According to DFT (r2SCAN), orthorhombic TiRhP (Pnma) has a sunlight absorbed by an opaque piece of 44 %, a daylight through a 10 nm film of 18 %, a width of hyperbolic range of 0.00 eV and a mean interband ε2 from 800 to 2500 nm of 35.

At the r2SCAN+rVV10 level, Hg2AsF6 (C2/m) shows a sunlight absorbed by an opaque piece of 64 %, a width of hyperbolic range of 3.07 eV and a mean interband ε2 from 800 to 2500 nm of 0.00.

At the DFT (r2SCAN) level, trigonal MgAl2Ge2 (P-3m1) shows a sunlight absorbed by an opaque piece of 53 %, a daylight through a 10 nm film of 18 %, a width of hyperbolic range of 0.00 eV and a mean interband ε2 from 800 to 2500 nm of 0.60.

At the DFT (r2SCAN) level, tetragonal BaMgGe (P4/nmm) shows a sunlight absorbed by an opaque piece of 56 %, a daylight through a 10 nm film of 20 %, a width of hyperbolic range of 0.00 eV and a mean interband ε2 from 800 to 2500 nm of 4.9.

According to DFT (r2SCAN), tetragonal Ca2GeN2 (P42/mbc) has a sunlight absorbed by an opaque piece of 71 %, a daylight through a 10 nm film of 75 %, a width of hyperbolic range of 0.79 eV and a mean interband ε2 from 800 to 2500 nm of 4.7.